DFT results

Within DFT (r2SCAN), YGeF$_{7}$ in P2$_{1}$/c is found to have a high-frequency relative permittivity of 2.19, a vibrational part of the static dielectric constant of 4.35, an index of refraction of 1.48, a birefringence magnitude of 0.009, a sub-bandgap reflectance of 0.038 and an optical polarizability of 7.96 Å³ per formula unit. Within DFT (r2SCAN), ZrSr$_{6}$O$_{8}$ in Fm$\bar{3}$m is found to have a high-frequency relative permittivity of 3.39, a vibrational part of the static dielectric constant of 10.3, an index of refraction of 1.84, a birefringence magnitude of 0.000, a sub-bandgap reflectance of 0.088 and an optical polarizability of 27.6 Å³ per formula unit. V$_{3}$O$_{7}$P in R3m was studied in r2SCAN+U and HSE06 (remark: has imaginary modes), where its high-frequency relative permittivity equals 3.97, its index of refraction equals 1.99, its birefringence magnitude equals 0.058, its sub-bandgap reflectance equals 0.110, its optical polarizability equals 15.3 Å³ per formula unit and its highest longitudinal-optic (LO) polar mode frequency equals 1169 cm^-1. Hg2Nb2O7 in Fd-3m was studied in hybrid DFT (HSE06), where its high-frequency relative permittivity equals 6.02, its index of refraction equals 2.45, its birefringence magnitude equals 0.000, its sub-bandgap reflectance equals 0.177 and its optical polarizability equals 21.5 Å³ per formula unit. Within r2SCAN+rVV10 and HSE06, 1T-Gd$_{2}$CCl$_{2}$ is found to have a high-frequency relative permittivity of 6.17, a vibrational part of the static dielectric constant of 32.2, an index of refraction of 2.48, a birefringence magnitude of 0.717, a sub-bandgap reflectance of 0.181 and an optical polarizability of 17.0 Å³ per formula unit. Within r2SCAN and HSE06, Cu3In2(PO4)4 in P21/c is found to have a high-frequency relative permittivity of 3.04, a vibrational part of the static dielectric constant of 4.16, an index of refraction of 1.74, a birefringence magnitude of 0.057, a sub-bandgap reflectance of 0.074 and an optical polarizability of 28.7 Å³ per formula unit. Ga$_{2}$Te$_{3}$ in Cc was studied in DFT (r2SCAN), where its high-frequency relative permittivity equals 9.63, its lowest zone-centre optical mode frequency equals 41 cm^-1 and its highest Γ-point phonon frequency including LO–TO splitting equals 240 cm^-1. Ag<sub>2</sub>BeGeS<sub>4</sub> in I-4 was studied in hybrid DFT (HSE06), where its high-frequency relative permittivity equals 5.90, its index of refraction equals 2.43, its birefringence magnitude equals 0.069, its sub-bandgap reflectance equals 0.174 and its optical polarizability equals 23.4 Å³ per formula unit. Within r2SCAN+U+rVV10 and HSE06, C$_{2}$H$_{14}$F$_{2}$Fe$_{2}$N$_{2}$O$_{10}$S$_{2}$ in P$\bar{1}$ is found to have a high-frequency relative permittivity of 2.44, a vibrational part of the static dielectric constant of 3.38, an index of refraction of 1.56, a birefringence magnitude of 0.028, a sub-bandgap reflectance of 0.048 and an optical polarizability of 23.1 Å³ per formula unit. BaK$_{4}$Br$_{6}$ in Cmcm was studied in hybrid DFT (HSE06), where its high-frequency relative permittivity equals 2.64, its index of refraction equals 1.62, its birefringence magnitude equals 0.026, its sub-bandgap reflectance equals 0.057 and its optical polarizability equals 32.9 Å³ per formula unit. Within hybrid DFT (HSE06), Al$_{2}$Mg$_{2}$SrN$_{4}$ in Cm is found to have a high-frequency relative permittivity of 4.67, an index of refraction of 2.16, a birefringence magnitude of 0.057, a sub-bandgap reflectance of 0.135 and an optical polarizability of 14.6 Å³ per formula unit. Sr6Te3Se2S in C2/m was studied in hybrid DFT (HSE06), where its high-frequency relative permittivity equals 4.96, its index of refraction equals 2.23, its birefringence magnitude equals 0.012, its sub-bandgap reflectance equals 0.145 and its optical polarizability equals 53.8 Å³ per formula unit. Within hybrid DFT (HSE06), BaTeO$_{3}$ in P2$_{1}$/c is found to have a high-frequency relative permittivity of 3.25, an index of refraction of 1.80, a birefringence magnitude of 0.100, a sub-bandgap reflectance of 0.082 and an optical polarizability of 10.0 Å³ per formula unit. NiSiO$_{3}$ in C2/c was studied in r2SCAN+U and HSE06, where its high-frequency relative permittivity equals 3.12, its vibrational part of the static dielectric constant equals 3.70, its index of refraction equals 1.77, its birefringence magnitude equals 0.046, its sub-bandgap reflectance equals 0.077 and its optical polarizability equals 5.31 Å³ per formula unit. Within r2SCAN+U and HSE06, V$_{3}$InO$_{8}$ in P1 is found to have a high-frequency relative permittivity of 4.96, a vibrational part of the static dielectric constant of 10.3, an index of refraction of 2.23, a birefringence magnitude of 0.186, a sub-bandgap reflectance of 0.145 and an optical polarizability of 20.2 Å³ per formula unit. Measurements on Al2BaO4 (P63) find a refractive index of 1.683 (at 589 nm). Within hybrid DFT (HSE06), Al$_{2}$BaO$_{4}$ in P2$_{1}$2$_{1}$2$_{1}$ is found to have a high-frequency relative permittivity of 2.77, an index of refraction of 1.67, a birefringence magnitude of 0.006, a sub-bandgap reflectance of 0.062 and an optical polarizability of 9.24 Å³ per formula unit. Rb3PS4 in Pnma was studied in hybrid DFT (HSE06), where its high-frequency relative permittivity equals 3.31, its index of refraction equals 1.82, its birefringence magnitude equals 0.007, its sub-bandgap reflectance equals 0.084 and its optical polarizability equals 24.1 Å³ per formula unit. MgAg$_{2}$SiSe$_{4}$ in I$\bar{4}$2m was studied in hybrid DFT (HSE06), where its high-frequency relative permittivity equals 5.86, its index of refraction equals 2.42, its birefringence magnitude equals 0.118, its sub-bandgap reflectance equals 0.172 and its optical polarizability equals 29.3 Å³ per formula unit. Within hybrid DFT (HSE06), Pr$_{4}$NS$_{3}$Cl$_{3}$ in P6$_{3}$mc is found to have a high-frequency relative permittivity of 5.06, an index of refraction of 2.25, a birefringence magnitude of 0.091, a sub-bandgap reflectance of 0.148 and an optical polarizability of 36.5 Å³ per formula unit. Experimentally, FePO4 (heterosite, Pnma) has a refractive index of 1.89 (at 589 nm, middle principal value, natural mineral, may contain Mn). FePO4 in Cmcm was studied in hybrid DFT (HSE06), where its high-frequency relative permittivity equals 3.72, its index of refraction equals 1.93, its birefringence magnitude equals 0.156, its sub-bandgap reflectance equals 0.101 and its optical polarizability equals 7.38 Å³ per formula unit. Ba2CrO3F in P4/nmm was studied in hybrid DFT (HSE06), where its high-frequency relative permittivity equals 3.73, its index of refraction equals 1.93, its birefringence magnitude equals 0.089, its sub-bandgap reflectance equals 0.101 and its optical polarizability equals 12.4 Å³ per formula unit. SrS$_{2}$O$_{6}$ in R3 was studied in hybrid DFT (HSE06), where its high-frequency relative permittivity equals 2.13, its index of refraction equals 1.46, its birefringence magnitude equals 0.012, its sub-bandgap reflectance equals 0.035 and its optical polarizability equals 10.8 Å³ per formula unit. Measurements on GdF3 (Pnma) find a refractive index of 1.598 (at 589 nm, greatest principal value). Within hybrid DFT (HSE06), GdF$_{3}$ in Pnma is found to have a high-frequency relative permittivity of 2.57, an index of refraction of 1.60, a birefringence magnitude of 0.036, a sub-bandgap reflectance of 0.054 and an optical polarizability of 4.12 Å³ per formula unit. Within hybrid DFT (HSE06), LaCaAsSe in R3m is found to have a high-frequency relative permittivity of 7.85, an index of refraction of 2.80, a birefringence magnitude of 0.171, a sub-bandgap reflectance of 0.225 and an optical polarizability of 18.6 Å³ per formula unit.